First-principles data

MnCoB₃ [No. 63] by r2SCAN meta-GGA → net moment per formula unit 0.00 μB
Na₃NiAg₂Sn₃ [No. 189] by r2SCAN meta-GGA → total spin moment 0.00 μB/formula unit
RbLiCrO4 [P31c] by r2SCAN meta-GGA → magnetic moment per formula unit 0.00 μB
Mn3Pt [R-3m] by HSE06 hybrid DFT (remark: doubtful: the cells may be in different spin or electronic states, so their differences needn't come from the stated change; another spin order may be lower) → magnetic moment 11.76 μB per formula unit
YbAs₂O₄Cl [No. 14] by r2SCAN meta-GGA (remark: the magnetic order is undecided) → magnetic moment 0.00 μB per formula unit
Fe₂Co₃Pt₃ [No. 115] by AM05 (remark: another spin order may be lower) → total magnetic moment per formula unit 11.93 μB
half-Heusler ZrPdPb by r2SCAN meta-GGA → total spin moment per formula unit 0.00 μB
CrBr3 [Pm-3m] by r2SCAN+U → magnetic moment 0.00 μB/formula unit
β-Mn2V2O7 [C2/m] by GAM → total spin moment per formula unit 10.00 μB
CaFe₄Sb₁₂ [No. 204] by r2SCANh (remark: in its own antiferromagnetic order) → magnetic moment 0.00 μB per formula unit
LiHgCd3InTe2Se4 [P-421m] by r2SCAN meta-GGA → total magnetic moment per formula unit 0.00 μB
W₃Mn [No. 65] by r2SCAN meta-GGA (remark: another spin order may be lower) → total spin moment 2.32 μB/formula unit
Ce₂MgPd₃Si₄ [No. 115] by r2SCAN meta-GGA → total spin moment 0.00 μB per formula unit
NbPtGe [No. 62] by r2SCAN meta-GGA → magnetic moment per formula unit 0.00 μB
NpNiB₄ [No. 65] by r2SCAN meta-GGA (remark: the magnetic order is undecided) → magnetic moment 0.00 μB/formula unit
As23Se2S24Br23 [P1] by HSE06+D3 → net magnetic moment 0.00 μB per formula unit